DFT results

r2SCAN+rVV10 gives Sr7CuBi2 [Cmc21] a total spin moment per formula unit of 0.96 μB.

HSEsol predicts that Ca2BeN2 [Ibam, no. 72] has a total spin moment per formula unit of 0.00 μB.

r2SCAN gives Cs6PtBi2 [R-3m, no. 166] a total spin moment per formula unit of 0.00 μB.

r2SCAN gives CoMnB [Fmmm] a total spin moment per formula unit of 3.19 μB.